{"formula": "I41/amd Sn(101) on P63/mmc TaS2(0001)", "xc": "r2SCAN+rVV10", "interface separation energy [J/m²]": 0.95, "d_min (film–substrate) [Å]": 2.66, "contact potential difference Φ(Sn) − Φ(TaS2) [eV]": -1.78}